First-principles data

| crystal | space group | theory | result |
|---|---|---|---|
| Rb4CdV5O15Cl | P4, tetragonal | r2SCAN | α_e 14.1; Fröhlich polaron coupling constant for holes 11.7; mean polar LO phonon energy 42 meV |
| silver niobium sulfide Ag3NbS4 | P-43m, cubic | r2SCAN+rVV10 and r2SCAN | α_e 0.322; polaron binding energy for electrons 13 meV; polaron effective mass m*_p (electron) 1.5 m0; Fröhlich polaron coupling constant for holes 0.251; binding energy of the hole polaron 10 meV; m* (hole polaron) 0.84 m0 |
| ordered Ba0.75Sr0.25F2 | I4/mmm, tetragonal | r2SCAN | α_e 4.17; polaron binding energy for electrons 192 meV; polaron effective mass m*_p (electron) 1.5 m0; mean polar LO phonon energy 43 meV |
| Ba2Sr2CaTi5O15 | Pm | r2SCAN | α_e 2.39; polaron binding energy for electrons 188 meV; mean polar LO phonon energy 78 meV |
| ordered Mg0.9375Zn0.0625O | P4/mmm, tetragonal | r2SCAN | α_e 1.75; polaron binding energy for electrons 155 meV; polaron effective mass m*_p (electron) 0.52 m0; Fröhlich polaron coupling constant for holes 5.67; mean polar LO phonon energy 87 meV |
| LiNO2·H2O | P21/c, monoclinic | r2SCAN+rVV10 and r2SCAN | α_e 9.35; Fröhlich polaron coupling constant for holes 9.39; mean polar LO phonon energy 71 meV |
| copper gold aluminum oxide CuAuAl2O4 | P-6m2, hexagonal | r2SCAN | α_e 0.722; polaron binding energy for electrons 57 meV; polaron effective mass m*_p (electron) 0.88 m0; mean polar LO phonon energy 79 meV |
| barium silver scandium telluride BaAgScTe3 | P21/m, monoclinic | r2SCAN+rVV10 and r2SCAN | α_e 1.07; polaron binding energy for electrons 23 meV; polaron effective mass m*_p (electron) 0.62 m0; Fröhlich polaron coupling constant for holes 0.951; binding energy of the hole polaron 20 meV; m* (hole polaron) 0.44 m0 |